First-principles data

* Ag2BeGeSe4 (I-4): r2SCAN crystallographic density Dx 5.53 g cm⁻³, energy relative to the most stable decomposition products 8 meV per atom, cohesive energy 3.36 eV atom⁻¹
* WS (P63/m): r2SCAN+D4 crystallographic density Dx 8.56 g cm⁻³, energy relative to the most stable decomposition products 321 meV per atom, DOS at the Fermi level 0.49 per eV per atom
* Sb2Te (R-3m): r2SCAN+rVV10 crystallographic density Dx 6.24 g cm⁻³, energy relative to the most stable decomposition products 25 meV per atom, cohesive energy 2.75 eV atom⁻¹, DOS at the Fermi level 0.06 per eV per atom
* Ca3MnO4 (C2/m): r2SCAN+U crystallographic density Dx 3.81 g cm⁻³, energy relative to the most stable decomposition products 20 meV per atom